First-principles data

tetragonal HfVO₄ (I4̄m2)
functional: PBE
remark: another spin order may be lower
total magnetic moment: 1.00 μB/formula unit

trigonal manganese gallium oxide (P3̄m1)
functional: r2SCAN+rVV10
remark: not the ground state
net magnetic moment: 4.89 μB per formula unit

rhombohedral RbAuZn₂ (R3m)
functional: r2SCAN
net moment m per formula unit: 0.00 μ_B

β-MgAgSb (P4/nmm)
functional: r2SCAN
magnetic moment: 0.00 μB per formula unit